DFT results

formula  symmetry  system  theory  hydrogen adsorption energy predicted by a machine-learning interatomic potential on a structure optimised by the potential rather than by DFT [eV]
Nb2SnB3 (niobium tin boride)  Cmmm  (100)-oriented surface, slab: large  learned potential, on a structure that it relaxed and DFT didn't  -0.60